Computed values

crystal, space group, functional, DOS at EF [per eV per atom]
tetragonal Ba2 In3 Mg1 Pd4, #115, DFT-r2SCAN, 0.55